Computed values

With BKS (force field), we obtain for quartz (silicon(IV) oxide) in P3121, #152 a unit-cell volume of 114.5 Å³ and a number of atoms in the cell of 9.

Calculations on MnHf4S8 in F-43m, #216 with r2SCAN+rVV10 yield a unit-cell volume of 1117 Å³, a number of formula units Z of 4 and a volume per atom of 21.48 Å³.

With PBEsol, we obtain for tungsten(VI) sulfide in P6/mmm, #191 a unit-cell volume of 327.6 Å³, a number of atoms in the cell of 12 and a volume per atom of 27.30 Å³.

Calculations on A15 Cr3Pt with PBEsol yield a unit-cell volume (8 atoms) of 98.39 Å³.

Calculations on AgScO2 in P63/mmc with PBEsol yield a unit-cell volume of 108.3 Å³ and a number of formula units Z of 2.

With MACE-MPA-0 (machine-learned potential), we obtain for ErAgPb in P-62m, #189 a unit-cell volume of 219.7 Å³, a number of formula units Z of 3 and a volume per atom of 24.41 Å³.

With mBEEF, we obtain for K3PSe3S in Cm a unit-cell volume (Z = 2) of 514.4 Å³ and a volume per atom of 32.15 Å³.

With PBEsol, we obtain for CrIr3Si4 in R3, #146 a unit-cell volume (hexagonal axes, 24 atoms) of 313.6 Å³.